Q: What does DFT-r2SCAN give for SrRhSbO$_{6}$ (P312, No. 149)?
A: The electron occupation of the 2p subshell per oxygen atom is 4.9 and the O 2p-band center vs. VBM (occupied states) is -3.16 eV.

Task: estimate the r²SCAN+rVV10 result for orthorhombic perovskite KCaCl$_{3}$.
Answer: heat of formation -2.63 eV per atom
Measurements on it find a formation enthalpy of -1244.3 kJ/mol, or -2.5793 eV/atom (orthorhombic, 298 K).

Task: estimate the DFT-r2SCAN result for CoNi$_{2}$Pt$_{6}$ (P$\bar{1}$, No. 2).
Answer: heat of formation -0.09 eV per atom

Q: What does r²SCAN+U give for tetragonal PbVO$_{3}$?
A: The stiffness coefficient c$_{11}$ is 167 GPa, the stiffness coefficient c$_{12}$ is 96.6 GPa, the stiffness coefficient c$_{13}$ is 43.4 GPa, the stiffness coefficient c$_{33}$ is 47.0 GPa, the stiffness coefficient c$_{44}$ is 51.1 GPa and the stiffness coefficient c$_{66}$ is 96.1 GPa.

Task: estimate the DFT-r2SCAN result for YTh$_{3}$N (Pm$\bar{3}$m, No. 221).
Answer: magnetic moment per atom 0.00 μ_B/atom

Q: What does DFT-r2SCAN give for Ca$_{2}$RhGe (Amm2, No. 38)?
A: The density of electronic states at ε$_{F}$ is 0.52 per eV per atom.

Q: What does MACE-MPA-0 (machine-learned potential) give for RbCuFeTe$_{2}$ (I$\bar{4}$m2, No. 119) (remark: not the ground state; without LO-TO splitting)?
A: The ω$_{max}$(Γ) is 185 1/cm.

Task: estimate the DFT-r2SCAN result for the (10-11) surface of Ba2CdB6O12 (R-3) (ending in O over O).
Answer: position of filled surface states above the valence band edge 0.56 eV and isotropic part of the surface stress tensor (positive for tension) -0.3 N/m